* Pt₂Ni in No. 141: MEAM (force field) conventional cell volume 330.8 Å³, number of atoms in the cell 24
* CaLaGaSi in No. 38: HSE06 conventional cell volume 208.6 Å³, number of formula units Z 2, volume per atom 26.07 Å³